formula  space group  case  functional  unpaired electrons (charge -2)  unpaired electrons (charge -3)
orthorhombic LiSi2N3  No. 36  Si(i) defect  r2SCAN with HSE06 band edges  0.00  1